DFT results

Co6 Ga1 Si4 Zn1 [P6/mmm, no. 191] by AM05 (remark: another spin order may be lower) → net moment 0.7 μB/formula unit